DFT results

[DFT (r2SCAN)] BaSr2Al (P4mm): cell volume = 182.9 Å³, number of atoms in the cell = 4, volume per atom = 45.72 Å³
[DFT (r2SCAN)] K4Au3I (R-3m): unit cell volume (hexagonal axes) = 791.0 Å³, number of formula units Z = 3